trigonal MoSi5C6 (P3m1, no. 156), neutral Si vacancy (V_Si) (site 1 of 5), 48-atom supercell / r2SCAN meta-GGA / mean outward shift of the defect site's first shell of neighbours 0.293 Å / largest shift of a host atom 0.362 Å
Au5Ag (Amm2), neutral Au vacancy (site 2 of 5), 36-atom cell / r2SCAN meta-GGA / mean outward shift of the defect site's first shell of neighbours -0.050 Å / largest shift of a host atom 0.067 Å
BaMg2 (P63/mmc), neutral Mg vacancy (6-fold site), 36-atom cell / r2SCAN meta-GGA / mean outward shift of the defect site's first shell of neighbours 0.053 Å / largest shift of a host atom 0.063 Å
tetragonal CaIn6Ga (P4/mmm, no. 123), neutral Ca on the Ga site (Ca_Ga), 32-atom supercell / r2SCAN meta-GGA / mean outward shift of the defect site's first shell of neighbours 0.077 Å / largest shift of a host atom 0.124 Å
monoclinic Ga5AlAs2Sb4 (Cm, no. 8), neutral Ga vacancy (V_Ga) (site 5 of 5), 36-atom supercell / r2SCAN meta-GGA / mean outward shift of the defect site's first shell of neighbours -0.268 Å / largest shift of a host atom 0.395 Å
YIr2Si2 (P4/nmm), neutral Si vacancy (5-fold site), 30-atom cell / DFT (PBEsol) / mean outward shift of the defect site's first shell of neighbours -0.231 Å / largest shift of a host atom 0.588 Å
La3Ti4O12 (Amm2), neutral Ti-on-La antisite (site 2 of 3), 38-atom cell / r2SCAN meta-GGA / mean outward shift of the defect site's first shell of neighbours -0.059 Å / largest shift of a host atom 0.487 Å
SrLaRh2N2 (P-4m2), neutral N vacancy, 24-atom cell / r2SCAN meta-GGA / mean outward shift of the defect site's first shell of neighbours -0.285 Å / largest shift of a host atom 0.330 Å